[r2SCAN meta-GGA] cubic Sr2HfPtO6 in Fm-3m: conventional cell volume (Z = 4) = 522.0 Å³
[r2SCAN meta-GGA] cubic Sc3SeS3 in I4132: conventional cell volume (Z = 8) = 1184 Å³
[EAM (force field)] orthorhombic ZrAu3 in Pmmn (remark: doubtful: it relaxed to a cell whose proportions differ from the given one's by over 8%): conventional cell volume (Z = 2) = 153.8 Å³, volume per atom = 19.22 Å³
[PET-OMat-S (machine-learned potential)] tetragonal Sc2HfCu in P4/mmm: conventional cell volume = 80.64 Å³, number of atoms in the cell = 4
[r2SCAN meta-GGA] trigonal Cd2ZnS2Te in P3m1: conventional cell volume (Z = 1) = 158.6 Å³, volume per atom = 26.43 Å³
[OFR2] monoclinic LaNbS4 in P2/c: conventional cell volume (Z = 2) = 275.2 Å³
[DFT-LDA] orthorhombic ZrSiO4 in Cmmm: conventional cell volume (Z = 2) = 120.4 Å³, volume per atom = 10.03 Å³
[HSE06+D3] trigonal Sn2TiS4Se2 in P3m1: conventional cell volume = 209.2 Å³, number of formula units Z = 1